DFT results

tetragonal TiAl (110) with a cubic MgAl2O4 (100) overlayer by r²SCAN+rVV10 (remark: an idealized interface; this method failed its lab check) → inverse interface capacitance (electronic and ionic response) 0.4 m²/F, added EOT (electronic + ionic response) 0.2 angstrom
MoS2 monolayer with a trigonal Ca(OH)2 (0001) overlayer by r²SCAN+rVV10 (remark: an idealized interface; this method failed its lab check) → inverse interface capacitance (electronic and ionic response) 9.7 m²/F, added EOT (electronic + ionic response) 3.3 angstrom
cubic TiC (100) with a t-ZrO2 (100) (distorted by relaxation) overlayer by r²SCAN+rVV10 (remark: it rests on a soft mode; an idealized interface; this method failed its lab check) → inverse interface capacitance (electronic and ionic response) 1.5 m²/F, added EOT (electronic + ionic response) 0.5 angstrom